DFT results

compound & symmetry & functional & L* (CIELAB colour) & CIE a* & b* (CIELAB color) & colour coordinate C* (CIELAB) \\
\hline
hexagonal TlMgY & No. 189 & DFT-r2SCAN & 82 & -2 & 3 & 3 \\
tetragonal ordered Hf$_{1.5}$Zr$_{0.5}$Pt & No. 99 & DFT-r2SCAN & 81 & 0.00 & 5 & 5 \\
hexagonal Sn$_3$PtCa$_3$Ge$_2$ & No. 189 & DFT-r2SCAN & 79 & 2 & 2 & 3 \\
tetragonal SmFe2Ge2 & I4/mmm, no. 139 & DFT-r2SCAN & 73 & 2 & 4 & 5 \\
BaIrIn & C2/m & DFT-r2SCAN & 70 & 5 & 0.00 & 5 \\
Sr2Pt5Ag5 & Pmmm & DFT-r2SCAN & 81 & 1 & 3 & 3 \\
orthorhombic Ga$_5$InMg$_6$ & No. 71 & DFT-r2SCAN & 88 & 4 & -5 & 7 \\
monoclinic ZnAgPtLa$_2$ & No. 11 & DFT-r2SCAN & 78 & 0.00 & 12 & 12 \\
Sr3Rh3P & C2/m & DFT-r2SCAN & 74 & -2 & 0.00 & 2 \\
YMgO & Cmce & DFT-r2SCAN & 87 & 0.00 & 0.00 & 1 \\
EuMn$_{2}$As$_{2}$ & P$\bar{3}$m1 & DFT-r2SCAN & 66 & 2 & -2 & 3 \\
Ba6Sb3O2 & I4/mmm & r2SCAN+rVV10 & 56 & -3 & -2 & 4 \\
monoclinic ZnAu$_6$Ag$_5$ & No. 12 & DFT-r2SCAN & 93 & -6 & 35 & 35 \\
tetragonal ordered Hf$_3$In$_{0.25}$Al$_{0.75}$ & No. 123 & DFT-r2SCAN & 82 & -2 & 5 & 5 \\
hexagonal Nd$_5$Sb$_3$ & No. 193 & r2SCAN+rVV10 & 67 & 6 & -2 & 6 \\
tetragonal Al$_4$AgPd$_3$Ca$_2$ & No. 115 & DFT-r2SCAN & 88 & -2 & 5 & 5 \\